First-principles data

vdW-DF-cx gives Ag₂Y (I4/mmm) a mean atomic volume of 20.6 A^3/atom. r²SCAN+rVV10 predicts that I4/mcm Ni2B(110) on I4/mcm TlSe(100) (remark: this method failed a lab check: work of separation) has a work of separation of 2.04 J/m². r²SCAN+rVV10 gives InGe₂SbTe₅ (P3m1) a bulk modulus B0 of 33 GPa. r²SCAN and r²SCAN+rVV10 gives AlInZnSe₄ (I4̄) (remark: signs depend on the cell's orientation) an electro-optic coefficient r41 of 3.45 pm/V, an electro-optic coefficient r63 of 2.87 pm/V, an electro-optic coefficient r13 of -0.11 pm/V and an electro-optic coefficient r51 of -0.10 pm/V. r²SCAN+rVV10 gives C10H10ClN3O2S (P-1) a closest C–H contact distance of 1.08 Å, a closest O–N contact distance of 1.23 Å, a closest C–N contact distance of 1.32 Å, a closest C–S contact distance of 1.73 Å and a closest C–Cl contact distance of 1.81 Å. DFT (r2SCAN) gives Fe₃VSc₂ (P6₃/mmc) a shear elastic modulus of 56 GPa and a Young's modulus (Y) of 141 GPa. DFT (r2SCAN) predicts that a (001)-oriented Ag₃SbF₁₂ surface (P1̄) (top layer half a plane of F, then F and F, from the bulk band edges) has a surface electron affinity (EA) of 7.71 eV. DFT (r2SCAN) predicts that InNi₇Ca₂P₃ (I4̄m2) has a shear elastic modulus of 55.8 GPa, a Young's modulus (Y) of 147 GPa, a ν of 0.32, a density of 6.28 g cm⁻³, a bulk modulus of 137 GPa and an A^U of 0.59. r²SCAN with HSE06 band edges predicts that the V(Sm) defect in Ti₂Sm₂O₅S₂ (I4/mmm) (in the growth that favours it most) (remark: further charges may be stable) has a formation energy for EF in the middle of the band gap of 2.60 eV. DFT (r2SCAN) predicts that Ca2BiInO6 (R-3) has a theoretical rate of change of the minimum vertical gap with the natural logarithm of volume of -5.32 eV and a bulk modulus of 118 GPa. r²SCAN+D3(BJ) gives InAlTe3 (P21/m) a lowest optical phonon frequency at Γ (imaginary shown as negative) of 20.31 cm⁻¹. DFT (r2SCAN) gives Au₂Ca₃Ba₂ (C2/m) a stiffness matrix element C11 of 23.4 GPa, a stiffness matrix element C12 of 18.5 GPa, a stiffness matrix element C13 of 14.9 GPa, a stiffness matrix element C22 of 36.0 GPa, a stiffness matrix element C23 of 16.6 GPa and a stiffness matrix element C33 of 30.6 GPa. DFT (r2SCAN) predicts that a (112̄0)-oriented Zn₄Au₃Rh₂ surface (P3̄m1) (8.6 Å film) has an average nearest-neighbor distance of 2.576 Å, a geometric slab thickness excluding atomic radii of 6.728 Å and a min. internuclear distance of 2.520 Å. r²SCAN+U+rVV10 shifted to the HSE06 gap gives Ag3WCl8 (C222) a refractive index along the a axis at 589 nm of 2.29, a n (E ∥ b, λ = 589 nm) of 2.32 and a nc(589 nm) of 2.38. r²SCAN+U predicts that NiAs-type MnO has a total magnetic moment per atom of 0.00 Bohr magnetons per atom. r²SCAN+rVV10 predicts that KBa2AcS4 (P2/m) has an energy above the hull (EAH) of 42 meV/atom, an energy of cohesion of 4.97 eV atom⁻¹, a density of 4.45 g cm⁻³ and a SOC-corrected formation energy of -2.277 eV atom⁻¹. r²SCAN+U gives tetragonal MoNiSr₂O₆ a total magnetic moment per atom of 0.00 Bohr magnetons per atom. hybrid DFT (HSE06) gives the Mg(Hf)–Lu(Hf) center in monoclinic HfO₂ (remark: the host may rearrange around Lu_Hf–Mg_Hf(-1)) a metastable (−1/−2) charge transition level above the VBM of 1.85 eV and a metastable (−1/−2) charge transition level below the CBM of 3.84 eV. hybrid DFT (HSE06) gives LaNiIrO6 (P312) a theoretical bandgap of 1.69 eV. hybrid DFT (HSE06) gives InLiS₂ (R3̄m) a density of 4.140 g cm⁻³, an average nearest-neighbor distance of 2.637 Å, a lattice constant a of 3.738 Å, a lattice constant c of 18.48 Å and an average distance from the S site to its 6 nearest neighbors of 2.652 Å. In experiments on InLiS2 (Pna21), the density is 3.52 g/cm³ (single crystal, as-grown, yellowish). AM05 gives Bi2O2Se (I4/mmm) (+1.5% shear strain between [001] and [110]) a lowest optical phonon frequency at Γ (imaginary shown as negative) of 50.27 cm⁻¹. DFT (r2SCAN) gives IrZrSc (Pnma) a real dielectric function ε1(633 nm) of 5.9 and an ε2 at 633 nm of 17. SOGGA predicts that Pt₃WMg₂ (P4/mmm) has a lowest optical phonon frequency at Γ (imaginary shown as negative) of 57.81 cm⁻¹. DFT (r2SCAN) predicts that Cd₂HgO₃ (R3̄m) has an energy above the hull (EAH) of 7 meV/atom, an energy of cohesion of 2.84 eV atom⁻¹, a density of 8.68 g cm⁻³ and a SOC-corrected formation energy of -0.987 eV atom⁻¹.